Simulation summary

Formula, Space group, Theory, Remark, Result
barium gallate (BaGa2O4), Cm, r2SCANh, -, theoretical smallest valence-to-conduction band separation at the same k-point 4.52 eV; ρ_calc 5.24 g cm⁻³
Mo2V4O13, P1, r2SCAN+U shifted to the HSE06 gap, -, real part of the refractive index at 589 nm with the electric field 40° off the b axis 2.42; refractive index n for 589 nm light polarised at 40° to the c axis 2.66; 589 nm refractive index along an indicatrix axis inclined at 22° to a 2.85
V2KRbCs2O7, C2/m, DFT (r2SCAN), -, ΔEf -2.5 eV per atom
Zn2Na3O4, Pnnm, DFT (r2SCAN), -, zinc 3d density of states at the Fermi energy per eV per zinc atom 0.23; oxygen 2p density of states at the Fermi energy per eV per oxygen atom 0.76
Pb4Mg3Se2Te5, R3m, AM05, -, conduction-band effective mass 0.65 m_e
ScAg on 6H-SiC(000-1), -, r2SCAN with HSE06 band edges, this method failed its lab check, ΦBn 0.91 eV; ΦBp 2.00 eV
In4Na2I3Cl3, C2, PET-OMat-S (machine-learned potential), doubtful: the cell and its end members may not have kept one structure, enthalpy of mixing ΔH_mix from the Immm end members NaIn2I3 and NaIn2Cl3 0.583 meV atom⁻¹
Rb2U3HfO12, R-3m, DFT (r2SCAN), -, DOS effective mass md* of the conduction band 14 m_e; effective conduction band density of states (300 K) 1.3e+21 cm^-3; energy distance from the lowest conduction band to the next 0.01 eV; effective mass of holes 2.3 m_e; hole density-of-states effective mass 5.5 m_e; effective valence band density of states (300 K) 3.2e+20 cm^-3